Simulation summary

Q: What does r²SCAN give for ZnAgCa in Pnma, no. 62?
A: The intraband plasma frequency is 5.09 eV, the rms electron group velocity at E_F is 6.22 ×10⁵ m/s, the ρ·λ is 12.8 ×10⁻¹⁶ Ω m², the lowest Drude plasma frequency is 4.43 eV, the highest plasma frequency ω_p in any direction is 5.90 eV and the ρ_0λ along the best axis is 9.74 ×10⁻¹⁶ Ω m².

Task: estimate the r²SCAN result for Y3SbP2 in P-3m1, no. 164.
Answer: intraband plasma frequency 2.43 eV, rms electron group velocity at E_F 5.94 ×10⁵ m/s, ρ·λ 51.5 ×10⁻¹⁶ Ω m², lowest Drude plasma frequency 2.02 eV, highest plasma frequency ω_p in any direction 2.60 eV and ρ_0λ along the best axis 46.1 ×10⁻¹⁶ Ω m²

Task: estimate the r²SCAN result for Ga7AuLa2 in P4mm, no. 99.
Answer: intraband plasma frequency 3.18 eV, rms electron group velocity at E_F 5.39 ×10⁵ m/s, ρ·λ 29.6 ×10⁻¹⁶ Ω m², lowest Drude plasma frequency 2.58 eV, highest plasma frequency ω_p in any direction 3.44 eV and ρ_0λ along the best axis 25.9 ×10⁻¹⁶ Ω m²

Q: What does r²SCAN give for GaCa4Si3 in Pmm2, no. 25?
A: The intraband plasma frequency is 2.46 eV, the rms electron group velocity at E_F is 5.16 ×10⁵ m/s, the ρ·λ is 44.4 ×10⁻¹⁶ Ω m², the lowest Drude plasma frequency is 0.60 eV, the highest plasma frequency ω_p in any direction is 3.34 eV and the ρ_0λ along the best axis is 23.4 ×10⁻¹⁶ Ω m².

Task: estimate the r²SCAN result for GaAuMg4 in R-3m, no. 166.
Answer: intraband plasma frequency 5.49 eV, rms electron group velocity at E_F 8.29 ×10⁵ m/s, ρ·λ 14.4 ×10⁻¹⁶ Ω m², lowest Drude plasma frequency 4.83 eV, highest plasma frequency ω_p in any direction 5.79 eV and ρ_0λ along the best axis 13.0 ×10⁻¹⁶ Ω m²

Task: estimate the r²SCAN result for Ru2ZnO6 in P321, no. 150.
Answer: intraband plasma frequency 0.74 eV, rms electron group velocity at E_F 1.45 ×10⁵ m/s, ρ·λ 149 ×10⁻¹⁶ Ω m², lowest Drude plasma frequency 0.65 eV, highest plasma frequency ω_p in any direction 0.90 eV and ρ_0λ along the best axis 91.2 ×10⁻¹⁶ Ω m²

Task: estimate the r²SCAN result for hexagonal Laves phase Ru2Yb.
Answer: intraband plasma frequency 3.35 eV, rms electron group velocity at E_F 2.04 ×10⁵ m/s, ρ·λ 11.9 ×10⁻¹⁶ Ω m², lowest Drude plasma frequency 3.28 eV, highest plasma frequency ω_p in any direction 3.49 eV and ρ_0λ along the best axis 10.4 ×10⁻¹⁶ Ω m²

Task: estimate the r²SCAN result for YbCoGe2 in Cmcm.
Answer: intraband plasma frequency 3.99 eV, rms electron group velocity at E_F 3.54 ×10⁵ m/s, ρ·λ 11.7 ×10⁻¹⁶ Ω m², lowest Drude plasma frequency 3.07 eV, highest plasma frequency ω_p in any direction 4.69 eV and ρ_0λ along the best axis 8.46 ×10⁻¹⁶ Ω m²

Task: estimate the r²SCAN result for Tc7U4Ge6 in Im-3m, no. 229.
Answer: intraband plasma frequency 2.21 eV, rms electron group velocity at E_F 2.67 ×10⁵ m/s, ρ·λ 31.9 ×10⁻¹⁶ Ω m² and current spin polarisation P -59 %

Q: What does r2SCAN+rVV10 give for Au3PdI8 in C2/m, no. 12?
A: The intraband plasma frequency is 2.73 eV, the rms electron group velocity at E_F is 4.51 ×10⁵ m/s, the ρ·λ is 31.3 ×10⁻¹⁶ Ω m², the lowest Drude plasma frequency is 0.20 eV, the highest plasma frequency ω_p in any direction is 3.54 eV and the ρ_0λ along the best axis is 19.0 ×10⁻¹⁶ Ω m².

Task: estimate the r2SCAN+rVV10 result for YbBaPBr in R3m, no. 160.
Answer: intraband plasma frequency 1.19 eV, rms electron group velocity at E_F 1.46 ×10⁵ m/s, ρ·λ 98.2 ×10⁻¹⁶ Ω m², lowest Drude plasma frequency 1.14 eV, highest plasma frequency ω_p in any direction 1.22 eV and ρ_0λ along the best axis 89.1 ×10⁻¹⁶ Ω m²

Task: estimate the r2SCAN+rVV10 result for CePaTe4 in Imm2.
Answer: intraband plasma frequency 2.60 eV, rms electron group velocity at E_F 6.18 ×10⁵ m/s, ρ·λ 54.5 ×10⁻¹⁶ Ω m², lowest Drude plasma frequency 0.28 eV, highest plasma frequency ω_p in any direction 4.45 eV and ρ_0λ along the best axis 19.6 ×10⁻¹⁶ Ω m²

Q: What does r²SCAN give for AlPdSrSi2 in I-4m2, no. 119?
A: The intraband plasma frequency is 4.44 eV, the rms electron group velocity at E_F is 7.60 ×10⁵ m/s, the ρ·λ is 19.9 ×10⁻¹⁶ Ω m², the lowest Drude plasma frequency is 3.66 eV, the highest plasma frequency ω_p in any direction is 4.79 eV and the ρ_0λ along the best axis is 17.9 ×10⁻¹⁶ Ω m².

Task: estimate the r²SCAN result for Ga2Ru2LaB in P4/mmm, no. 123.
Answer: intraband plasma frequency 2.63 eV, rms electron group velocity at E_F 4.31 ×10⁵ m/s, ρ·λ 32.0 ×10⁻¹⁶ Ω m², lowest Drude plasma frequency 2.62 eV, highest plasma frequency ω_p in any direction 2.66 eV and ρ_0λ along the best axis 30.8 ×10⁻¹⁶ Ω m²

Q: What does r²SCAN give for CuRuYSi2 in I-4m2, no. 119?
A: The intraband plasma frequency is 3.71 eV, the rms electron group velocity at E_F is 4.48 ×10⁵ m/s, the ρ·λ is 17.3 ×10⁻¹⁶ Ω m², the lowest Drude plasma frequency is 3.57 eV, the highest plasma frequency ω_p in any direction is 3.99 eV and the ρ_0λ along the best axis is 16.9 ×10⁻¹⁶ Ω m².

Q: What does r²SCAN give for Sr2MgPt3Sn4 in P-4m2?
A: The intraband plasma frequency is 4.73 eV, the rms electron group velocity at E_F is 6.85 ×10⁵ m/s, the ρ·λ is 15.7 ×10⁻¹⁶ Ω m², the lowest Drude plasma frequency is 4.03 eV, the highest plasma frequency ω_p in any direction is 5.05 eV and the ρ_0λ along the best axis is 13.6 ×10⁻¹⁶ Ω m².